## Cu2CdSiSe4 (Pmn21), Cu on Cd's site
r2SCAN with HSE06 band edges results
transition level above valence band (0/-1): 0.07 eV
transition level below conduction band (0/-1): 1.50 eV

## LuBiO₃ (#15), Pb_{Bi} defect
HSE results
transition level above valence band (+1/-1): 1.29 eV
transition level below conduction band (+1/-1): 2.81 eV

## m-HfO₂, Lu_{Hf}–Ta_{Hf} complex
HSE results
transition level above valence band (+1/0): 0.29 eV
transition level below conduction band (+1/0): 5.40 eV
transition level above valence band (0/-1): 4.78 eV
transition level below conduction band (0/-1): 0.91 eV
transition level above valence band (-1/-2): 5.39 eV
transition level below conduction band (-1/-2): 0.30 eV

## Ba₄Zr₃O₁₀ (#139), F_{O} defect, site 4e at 0 0 0.21
HSE results
remark: further charges may be stable
transition level above valence band (+1/0): 4.69 eV
transition level below conduction band (+1/0): 0.00 eV

## SrGa₂O₄ (#4), Ga_{Sr} defect
DD-RSH-CAM results
transition level above valence band (+1/0): 4.83 eV
transition level below conduction band (+1/0): 1.96 eV
transition level above valence band (0/-1): 5.14 eV
transition level below conduction band (0/-1): 1.65 eV

## BaPt2S3 (P41212), interstitial H
HSE results
remark: further charges may be stable
transition level above valence band (+1/-1): 1.39 eV
transition level below conduction band (+1/-1): 0.68 eV

## Sr₂Hf₃O₈ (#12), N_{O} defect, site 4i at 0.1 0 0.41
r2SCAN with HSE06 band edges results
remark: further charges may be stable
transition level above valence band (0/-1): 2.11 eV
transition level below conduction band (0/-1): 3.84 eV

## B₂CS (#122), P_{C} defect
HSE results
transition level above valence band (+1/0): 2.15 eV
transition level below conduction band (+1/0): 0.07 eV

## beta-Si₃N₄, C_{Si} defect
PBE0 results
remark: C_Si(-4) can rearrange into a lower defect; some electrons of C_Si(-4) may be the host's own; C_Si(-4) may not be converged
transition level above valence band (-2/-4): 5.79 eV

## Sr5Mo2N7 (P-1), O on N's site, site 2i at 0.47 0.35 0.42
r2SCAN with HSE06 band edges results
remark: further charges may be stable
transition level above valence band (+1/0): 1.53 eV
transition level below conduction band (+1/0): 0.56 eV

## Sr₃P₄ (#43), V_{P} defect, site 16b at 0.09 0.17 0.99
DD-RSH-CAM results
remark: further charges may be stable
transition level above valence band (+1/0): 1.55 eV
transition level below conduction band (+1/0): 0.05 eV

## tetragonal beta-Bi₂O₃, F_{O} defect, site 8e at 0.18 0.21 0.55
HSE results
transition level above valence band (+1/0): 2.68 eV
transition level below conduction band (+1/0): 0.00 eV

## alpha-Al₂O₃ (#167), Ge_{Al}–Zn_{Al} complex
PBE0 results
transition level above valence band (+2/+1): 0.46 eV
transition level above valence band (+1/0): 0.80 eV
transition level above valence band (0/-2): 6.51 eV

## Zn₂GaPN₄ (#82), N_{Ga} defect
r2SCAN with HSE06 band edges results
transition level above valence band (+2/+1): 0.72 eV
transition level below conduction band (+2/+1): 3.16 eV
transition level above valence band (+1/0): 1.29 eV
transition level below conduction band (+1/0): 2.59 eV
transition level above valence band (0/-1): 2.30 eV
transition level below conduction band (0/-1): 1.58 eV

## inverse spinel Zn₂SnO₄ (#74), V_{O} defect, site 8h at 0 0.02 0.23
DD-RSH-CAM results
remark: further charges may be stable
transition level above valence band (+2/+1): 3.10 eV
transition level below conduction band (+2/+1): 1.21 eV
transition level above valence band (+1/0): 3.24 eV
transition level below conduction band (+1/0): 1.07 eV

## AlN, Li_{Al} defect
r²SCAN results
transition level above valence band (+1/0): 0.08 eV
transition level above valence band (0/-1): 0.63 eV
transition level above valence band (-1/-2): 1.35 eV

## GaAlP2 (R3m), Ga vacancy
r2SCAN with HSE06 band edges results
remark: further charges may be stable
transition level above valence band (+3/+2): 0.10 eV
transition level below conduction band (+3/+2): 2.16 eV
transition level above valence band (+2/+1): 0.34 eV
transition level below conduction band (+2/+1): 1.92 eV
transition level above valence band (+1/-1): 1.06 eV
transition level below conduction band (+1/-1): 1.20 eV

## HfZrO₄ (#7), F_{O}–V_{Hf} complex, an ordered alloy
r²SCAN results
remark: F_O–v_Hf(+1) can rearrange into a lower defect; the host may rearrange around F_O–v_Hf(+1); the host may rearrange around F_O–v_Hf(0); F_O–v_Hf can rearrange into a lower defect
transition level above valence band (+1/0): 0.33 eV

## Mg3(BO3)F3 (P63/m), interstitial H
r2SCAN with HSE06 band edges results
transition level above valence band (+1/-1): 4.16 eV
transition level below conduction band (+1/-1): 3.43 eV

## CdAlAsSe (#160), Al_{Cd} defect
HSE results
transition level above valence band (+1/0): 1.99 eV
transition level below conduction band (+1/0): 0.02 eV

## half-Heusler HoPdBi, V_{Bi} defect
HSE results
remark: 4f levels left out
transition level above valence band (+1/0): 0.14 eV
transition level below conduction band (+1/0): 0.00 eV

## monoclinic ZrO2 (P21/c), La on Zr's site next to Y on Zr's site
HSE results
remark: the host may rearrange around La_Zr–Y_Zr(+1)
transition level above valence band (+1/0): 0.46 eV
transition level below conduction band (+1/0): 4.75 eV

## MgO, Sc_{Mg}–V_{Mg} complex
HSE results
transition level above valence band (+2/+1): 0.04 eV
transition level below conduction band (+2/+1): 6.50 eV
transition level above valence band (+1/0): 0.38 eV
transition level below conduction band (+1/0): 6.16 eV
transition level above valence band (0/-1): 0.74 eV
transition level below conduction band (0/-1): 5.80 eV

## Ga4AlSb5 (R3m), Ga vacancy, site 3a at 0 0 0
r2SCAN+rVV10 with HSE06 band edges results
remark: further charges may be stable
transition level above valence band (-2/-3): 0.71 eV
transition level below conduction band (-2/-3): 0.25 eV

## BaSO₄ (#62), K_{Ba} defect
r2SCAN with HSE06 band edges results
remark: further charges may be stable
transition level above valence band (0/-1): 1.54 eV
transition level below conduction band (0/-1): 6.58 eV

## BaZn(BO₃)F (#174), Cl_{O} defect
r2SCAN with HSE06 band edges results
transition level above valence band (+1/0): 4.62 eV
transition level below conduction band (+1/0): 0.85 eV
transition level above valence band (0/-1): 4.86 eV
transition level below conduction band (0/-1): 0.61 eV

## Ca₂BiO₂(AsO₄) (#36), V_{As} defect
DD-RSH-CAM results
remark: further charges may be stable
transition level above valence band (+2/+1): 1.43 eV
transition level below conduction band (+2/+1): 4.38 eV
transition level above valence band (+1/0): 2.09 eV
transition level below conduction band (+1/0): 3.72 eV
transition level above valence band (0/-1): 3.20 eV
transition level below conduction band (0/-1): 2.61 eV

## Mg₂BrCl₃ (#166), Pm_{Mg} defect, site 3a at 0 0 0
HSE results
remark: 4f levels left out
transition level above valence band (+1/0): 4.88 eV
transition level below conduction band (+1/0): 1.64 eV
transition level above valence band (0/-1): 6.25 eV
transition level below conduction band (0/-1): 0.27 eV
transition level above valence band (-1/-2): 6.48 eV
transition level below conduction band (-1/-2): 0.04 eV

## Sr₃CaO₄ (#65), Hᵢ defect
DD-RSH-CAM results
transition level above valence band (+1/-1): 4.62 eV
transition level below conduction band (+1/-1): 1.81 eV

## Mg₂Ga₂SeS₄ (#164), V_{Mg} defect
DD-RSH-CAM results
transition level above valence band (+2/0): 0.69 eV
transition level below conduction band (+2/0): 1.17 eV

## NaPbB₅O₉ (#14), Fe_{Na} defect
DD-RSH-CAM results
remark: further charges may be stable
transition level above valence band (0/-2): 6.99 eV
transition level below conduction band (0/-2): 0.86 eV
transition level above valence band (-2/-3): 7.07 eV
transition level below conduction band (-2/-3): 0.77 eV

## AlPS₄ (#112), Hᵢ defect
HSE results
remark: further charges may be stable
transition level above valence band (+1/-1): 1.95 eV
transition level below conduction band (+1/-1): 1.78 eV